First-principles data

Compound, Symmetry, Method, Site magnetic moment (max.) [μ_B], Saturation magnetic polarisation J_s [T], Modulus of the electron spin polarization P(E_F) [%], Energy of the lowest non-ferromagnetic order relative to the ferromagnetic state [meV per magnetic atom]
CrCo2, P6_3/mmc, revTPSS, 0.72, 0.00, 0.00, -5